At the r2SCANh level, monoclinic Au2MgP2S6 in C2 shows a unit cell volume (22 atoms) of 507.3 Å³.